DFT results

crystal	symmetry	theory	result
Ti₆AlSb	Amm2, orthorhombic	DFT (r2SCAN)	Ti 3d orbital occupancy per atom 3.0; band center ε_3d − E_F of occupied Ti states -1.29 eV; Al 3p orbital occupancy per atom 2.7; band center ε_3p − E_F of occupied Al states -2.29 eV; Sb 5s orbital occupancy per atom 1.5; band center ε_5s − E_F of occupied Sb states -10.81 eV
ZrTi2NbN4	P2/m	DFT (r2SCAN)	N 2p orbital occupancy per atom 4.2; band center ε_2p − E_F of occupied N states -5.60 eV
VW₄Cr₅	P4/mmm, tetragonal	DFT (r2SCAN)	V 3d orbital occupancy per atom 3.8; band center ε_3d − E_F of occupied V states -1.64 eV; W 5d orbital occupancy per atom 4.9; band center ε_5d − E_F of occupied W states -2.99 eV; Cr 3d orbital occupancy per atom 5.2; band center ε_3d − E_F of occupied Cr states -2.09 eV
La₈Co₂In₃	Pmn2₁, orthorhombic	DFT (r2SCAN)	La 5d orbital occupancy per atom 2.3; band center ε_5d − E_F of occupied La states -1.45 eV; La 4f orbital occupancy per atom 0.2; band center ε_4f − E_F of occupied La states -1.09 eV; Co 3d orbital occupancy per atom 7.8; band center ε_3d − E_F of occupied Co states -1.83 eV
Rh₂HfGe	I4/mmm, tetragonal	DFT (r2SCAN)	Ge 4p orbital occupancy per atom 2.9; band center ε_4p − E_F of occupied Ge states -4.49 eV
Ga₅Bi	Cmmm, orthorhombic	DFT (r2SCAN)	Bi 6p orbital occupancy per atom 2.8; band center ε_6p − E_F of occupied Bi states -3.09 eV
Ce₃Ru₂Au₂Si₄	Immm, orthorhombic	DFT (r2SCAN)	Au 5d orbital occupancy per atom 9.5; band center ε_5d − E_F of occupied Au states -5.53 eV; Si 3p orbital occupancy per atom 2.9; band center ε_3p − E_F of occupied Si states -3.18 eV
Ac₂PtN₂	I4/mmm, tetragonal	DFT (r2SCAN)	N 2p orbital occupancy per atom 3.9; centroid of the occupied N 2p PDOS (E_VBM = 0) -2.29 eV
YPt₄Sn₁₂	Im3̄, cubic	DFT (r2SCAN)	Y 4d orbital occupancy per atom 2.0; band center ε_4d − E_F of occupied Y states -2.08 eV; Pt 5d orbital occupancy per atom 9.0; band center ε_5d − E_F of occupied Pt states -3.75 eV; Sn 5s orbital occupancy per atom 1.5; band center ε_5s − E_F of occupied Sn states -7.14 eV
LaCeY₂N₄	P2/m, monoclinic	DFT (r2SCAN)	La 5d orbital occupancy per atom 1.5; band center ε_5d − E_F of occupied La states -2.74 eV; La 4f orbital occupancy per atom 0.2; band center ε_4f − E_F of occupied La states -2.23 eV; Ce 5d orbital occupancy per atom 1.6; band center ε_5d − E_F of occupied Ce states -2.87 eV
La3BiTe3	R-3	r2SCAN+rVV10	La 5d orbital occupancy per atom 1.9; La 4f orbital occupancy per atom 0.2; centroid of the occupied La 4f PDOS (E_VBM = 0) -1.19 eV; Bi 6s orbital occupancy per atom 1.6; centroid of the occupied Bi 6s PDOS (E_VBM = 0) -9.70 eV; Bi 6p orbital occupancy per atom 3.7
Pd₆CuZn₃	P2₁/m, monoclinic	DFT (r2SCAN)	Pd 4d orbital occupancy per atom 9.5; band center ε_4d − E_F of occupied Pd states -2.79 eV; Cu 3d orbital occupancy per atom 9.8; band center ε_3d − E_F of occupied Cu states -2.02 eV; Zn 3d orbital occupancy per atom 10; band center ε_3d − E_F of occupied Zn states -7.21 eV